Computed values

We ran r²SCAN with HSE06 band edges on H$_{i}$ in Ba$_3$NaO$_6$Ta (R$\bar{3}$c) (in the growth that favours it most) and found that its formation energy E$_f$ of the defect with charge +1 for a Fermi level at the top of the valence band is -1.67 eV and its formation energy E$_f$ of the defect with charge -1 for a Fermi level at the top of the valence band is 4.86 eV.